Simulation summary

compound, symmetry, method, elastic stiffness C11 [GPa], elastic stiffness C12 [GPa], elastic stiffness C13 [GPa], elastic stiffness C33 [GPa], elastic stiffness C44 [GPa], elastic stiffness C14 [GPa]
Sc8C3ON3, R-3m, r²SCAN, 316, 101, 98.5, 315, 126, -0.5